Computed values

Formula  Space group  Functional  Result
orthorhombic CoCaGe2  Cmcm  r2SCAN meta-GGA  calcium electric field gradient (Vzz) 1.03 ×10²¹ V/m²; EFG asymmetry (Ca) 0.38; Ca quadrupolar coupling constant CQ (absolute value) 1.02 MHz; highest Ca NQR frequency 0.215 MHz; cobalt electric field gradient (Vzz) -0.40 ×10²¹ V/m²; EFG asymmetry (Co) 0.79
triclinic C12H17Cl2NO4  P-1  r²SCAN+rVV10  nitrogen electric field gradient (Vzz) -2.59 ×10²¹ V/m²; EFG asymmetry (N) 0.13; N quadrupolar coupling constant CQ (absolute value) 1.28 MHz; highest N NQR frequency 1.00 MHz
tetragonal ZnZr2La  P4mm  r2SCAN meta-GGA  lanthanum electric field gradient (Vzz) -20.4 ×10²¹ V/m²; EFG asymmetry (La) 0.00; La quadrupolar coupling constant CQ (absolute value) 102 MHz; highest La NQR frequency 21.8 MHz; zinc electric field gradient (Vzz) -1.92 ×10²¹ V/m²; EFG asymmetry (Zn) 0.00
orthorhombic In4Pd2LaCa  Amm2  r2SCAN meta-GGA  calcium electric field gradient (Vzz) 2.35 ×10²¹ V/m²; EFG asymmetry (Ca) 0.83; Ca quadrupolar coupling constant CQ (absolute value) 2.32 MHz; highest Ca NQR frequency 0.460 MHz; lanthanum electric field gradient (Vzz) 8.14 ×10²¹ V/m²; EFG asymmetry (La) 0.16